DFT results

- rhombohedral LiFeHfTiO6 (space group R3, No. 146): r²SCAN volume 10.7 Å3/atom